{"compound": "platinum cobaltate", "space_group": "R-3m", "method": "r²SCAN+U", "vibrational free energy (50 K) [meV/atom]": 80, "vibrational free energy (100 K) [meV/atom]": 79, "vibrational free energy (200 K) [meV/atom]": 71, "vibrational free energy (298 K) [meV/atom]": 57, "vibrational free energy (600 K) [meV/atom]": -17, "vibrational free energy (1000 K) [meV/atom]": -170}
{"compound": "olivine-type lithium zinc bromide", "method": "r²SCAN", "vibrational free energy (50 K) [meV/atom]": 24, "vibrational free energy (100 K) [meV/atom]": 18, "vibrational free energy (200 K) [meV/atom]": -8, "vibrational free energy (298 K) [meV/atom]": -45, "vibrational free energy (600 K) [meV/atom]": -201, "vibrational free energy (1000 K) [meV/atom]": -468}
{"compound": "beta-MgPd3", "method": "r²SCAN", "vibrational free energy (50 K) [meV/atom]": 29, "vibrational free energy (100 K) [meV/atom]": 25, "vibrational free energy (200 K) [meV/atom]": 5, "vibrational free energy (298 K) [meV/atom]": -27, "vibrational free energy (600 K) [meV/atom]": -165, "vibrational free energy (1000 K) [meV/atom]": -409}
{"compound": "C6H6Li2O6", "space_group": "C2/m", "method": "r²SCAN+rVV10", "vibrational free energy (50 K) [meV/atom]": 176, "vibrational free energy (100 K) [meV/atom]": 175, "vibrational free energy (200 K) [meV/atom]": 169, "vibrational free energy (298 K) [meV/atom]": 160, "vibrational free energy (600 K) [meV/atom]": 107, "vibrational free energy (1000 K) [meV/atom]": -5}
{"compound": "Ag2AlMn2S6", "space_group": "C2/m", "method": "r²SCAN", "vibrational free energy (50 K) [meV/atom]": 36, "vibrational free energy (100 K) [meV/atom]": 32, "vibrational free energy (200 K) [meV/atom]": 14, "vibrational free energy (298 K) [meV/atom]": -15, "vibrational free energy (600 K) [meV/atom]": -143, "vibrational free energy (1000 K) [meV/atom]": -373}
{"compound": "Al2P4Sr3", "space_group": "C2/c", "method": "r²SCAN", "vibrational free energy (50 K) [meV/atom]": 39, "vibrational free energy (100 K) [meV/atom]": 36, "vibrational free energy (200 K) [meV/atom]": 20, "vibrational free energy (298 K) [meV/atom]": -6, "vibrational free energy (600 K) [meV/atom]": -127, "vibrational free energy (1000 K) [meV/atom]": -346}
{"compound": "CuSiY", "space_group": "P6_3/mmc", "method": "r²SCAN", "vibrational free energy (50 K) [meV/atom]": 34, "vibrational free energy (100 K) [meV/atom]": 31, "vibrational free energy (200 K) [meV/atom]": 15, "vibrational free energy (298 K) [meV/atom]": -13, "vibrational free energy (600 K) [meV/atom]": -139, "vibrational free energy (1000 K) [meV/atom]": -366}
{"compound": "NaS4TiV", "space_group": "Cm", "method": "r²SCAN", "vibrational free energy (50 K) [meV/atom]": 40, "vibrational free energy (100 K) [meV/atom]": 37, "vibrational free energy (200 K) [meV/atom]": 23, "vibrational free energy (298 K) [meV/atom]": -2, "vibrational free energy (600 K) [meV/atom]": -118, "vibrational free energy (1000 K) [meV/atom]": -331}
{"compound": "Ge7Ir3", "space_group": "Im-3m", "method": "r²SCAN", "vibrational free energy (50 K) [meV/atom]": 31, "vibrational free energy (100 K) [meV/atom]": 28, "vibrational free energy (200 K) [meV/atom]": 10, "vibrational free energy (298 K) [meV/atom]": -18, "vibrational free energy (600 K) [meV/atom]": -149, "vibrational free energy (1000 K) [meV/atom]": -382}
{"compound": "AuK2O4P", "space_group": "P2_1/m", "method": "r²SCAN", "vibrational free energy (50 K) [meV/atom]": 67, "vibrational free energy (100 K) [meV/atom]": 63, "vibrational free energy (200 K) [meV/atom]": 48, "vibrational free energy (298 K) [meV/atom]": 24, "vibrational free energy (600 K) [meV/atom]": -83, "vibrational free energy (1000 K) [meV/atom]": -280}
{"compound": "NiScSn", "space_group": "Pnma", "method": "r²SCAN", "vibrational free energy (50 K) [meV/atom]": 29, "vibrational free energy (100 K) [meV/atom]": 25, "vibrational free energy (200 K) [meV/atom]": 6, "vibrational free energy (298 K) [meV/atom]": -25, "vibrational free energy (600 K) [meV/atom]": -162, "vibrational free energy (1000 K) [meV/atom]": -403}
{"compound": "Ba2CaGa2P4", "space_group": "C2/m", "method": "r²SCAN+rVV10", "vibrational free energy (50 K) [meV/atom]": 33, "vibrational free energy (100 K) [meV/atom]": 29, "vibrational free energy (200 K) [meV/atom]": 10, "vibrational free energy (298 K) [meV/atom]": -20, "vibrational free energy (600 K) [meV/atom]": -152, "vibrational free energy (1000 K) [meV/atom]": -387}
{"compound": "rocksaline MgMoN2", "method": "r²SCAN", "vibrational free energy (50 K) [meV/atom]": 85, "vibrational free energy (100 K) [meV/atom]": 84, "vibrational free energy (200 K) [meV/atom]": 81, "vibrational free energy (298 K) [meV/atom]": 71, "vibrational free energy (600 K) [meV/atom]": 10, "vibrational free energy (1000 K) [meV/atom]": -125}
{"compound": "Li3CuO3", "space_group": "P42/mnm", "method": "r²SCAN", "vibrational free energy (50 K) [meV/atom]": 77, "vibrational free energy (100 K) [meV/atom]": 76, "vibrational free energy (200 K) [meV/atom]": 70, "vibrational free energy (298 K) [meV/atom]": 58, "vibrational free energy (600 K) [meV/atom]": -14, "vibrational free energy (1000 K) [meV/atom]": -163}
{"compound": "AsCuGa2S2", "space_group": "I-4m2", "method": "r²SCAN", "vibrational free energy (50 K) [meV/atom]": 37, "vibrational free energy (100 K) [meV/atom]": 33, "vibrational free energy (200 K) [meV/atom]": 16, "vibrational free energy (298 K) [meV/atom]": -12, "vibrational free energy (600 K) [meV/atom]": -138, "vibrational free energy (1000 K) [meV/atom]": -363}
{"compound": "GaNiO4Sc", "space_group": "Imma", "method": "r²SCAN+U", "vibrational free energy (50 K) [meV/atom]": 69, "vibrational free energy (100 K) [meV/atom]": 68, "vibrational free energy (200 K) [meV/atom]": 61, "vibrational free energy (298 K) [meV/atom]": 47, "vibrational free energy (600 K) [meV/atom]": -31, "vibrational free energy (1000 K) [meV/atom]": -190}
{"compound": "CoGaZr", "space_group": "P-62m", "method": "r²SCAN", "vibrational free energy (50 K) [meV/atom]": 32, "vibrational free energy (100 K) [meV/atom]": 29, "vibrational free energy (200 K) [meV/atom]": 13, "vibrational free energy (298 K) [meV/atom]": -15, "vibrational free energy (600 K) [meV/atom]": -142, "vibrational free energy (1000 K) [meV/atom]": -370}
{"compound": "CoF6NiSr", "space_group": "P-31c", "method": "r²SCAN+U", "vibrational free energy (50 K) [meV/atom]": 47, "vibrational free energy (100 K) [meV/atom]": 44, "vibrational free energy (200 K) [meV/atom]": 31, "vibrational free energy (298 K) [meV/atom]": 9, "vibrational free energy (600 K) [meV/atom]": -100, "vibrational free energy (1000 K) [meV/atom]": -302}
{"compound": "PbTiO3", "space_group": "P21/m", "method": "r²SCAN", "vibrational free energy (50 K) [meV/atom]": 59, "vibrational free energy (100 K) [meV/atom]": 56, "vibrational free energy (200 K) [meV/atom]": 42, "vibrational free energy (298 K) [meV/atom]": 21, "vibrational free energy (600 K) [meV/atom]": -83, "vibrational free energy (1000 K) [meV/atom]": -276}
{"compound": "As3Ca2CuZn2", "space_group": "P6_3/mmc", "method": "r²SCAN", "vibrational free energy (50 K) [meV/atom]": 28, "vibrational free energy (100 K) [meV/atom]": 24, "vibrational free energy (200 K) [meV/atom]": 4, "vibrational free energy (298 K) [meV/atom]": -28, "vibrational free energy (600 K) [meV/atom]": -167, "vibrational free energy (1000 K) [meV/atom]": -411}